Br8InPu2Rb (P2/m) by r²SCAN+rVV10 shifted to the HSE06 gap -> calculated blueshift of the absorption onset from the bandgap 0.24 eV, direct absorption onset at α = 10 μm⁻¹ 4.98 eV, direct absorption coefficient at 589 nm 0.00 per μm, maximum theoretical PV efficiency for a 0.5-micrometer-thick absorber (direct absorption only) 5.9 %
Ba2Au6GeSi (C2/m) by r²SCAN -> C46 -11.6 GPa
BaCaO6SeSr (F-43m) by r²SCAN -> mean atomic volume 13.3 A^3/atom
As4Ba3Si2 (C2/c), Sn_{As} defect, 8f site at (0.25, 0.2, 0.29), most favorable growth conditions for the defect by r²SCAN+rVV10 with HSE06 band edges (remark: further charges may be stable) -> formation energy (charge +3, Fermi level at VBM) 0.76 eV, formation energy (charge +2, Fermi level at VBM) 0.94 eV, formation energy (charge +1, Fermi level at VBM) 1.03 eV, formation energy (charge 0, Fermi level at VBM) 1.48 eV, formation energy (charge -1, Fermi level at VBM) 2.48 eV